Simulation summary

## ScVO2(SeO3)2 (space group P21/c)
r2SCAN+rVV10 results
magnetic moment per formula unit: 0.00 μB

## Cu2BF7 (space group P-1, no. 2)
r2SCAN+U+rVV10 results
magnetic moment: 0.00 μB/formula unit

## AlRuMnTi (space group F-43m, no. 216)
HSE06 results
remark: other calculations of this phase find no net moment
magnetic moment: 3.81 μB per formula unit

## YZn3Co2 (space group Cmmm)
HSE06 results
remark: another spin order may be lower
magnetic moment: 2.80 μB per formula unit

## GaNd3Te2 (space group C2/m, no. 12)
HSE06 results
remark: 4f moments left out
net moment per formula unit: 0.00 μB

## inverse perovskite InLu3N
r2SCAN+rVV10 results
net magnetic moment per f.u.: 0.00 μB

## InS (space group I4/mcm, no. 140)
HSEsol results
M_tot: 0.00 μB per formula unit

## Ti2Na2As2O (space group I4/mmm, no. 139)
MS2 results
remark: in its own antiferromagnetic order
total magnetic moment per formula unit: 0.00 μB

## Al8GaIn7As16 (space group P-4, no. 81)
r2SCAN results
total spin moment per formula unit: 0.00 μB

## CeSF (space group P4/nmm)
LDA (VWN) results
total spin moment: 0.91 μB/formula unit

## Ga3AsP2 (space group Cmc21, no. 36)
HSE06+D3 results
total magnetic moment per formula unit: 0.00 μB

## CdMgI4 (space group I-4, no. 82)
r2SCAN results
magnetic moment: 0.00 μB per formula unit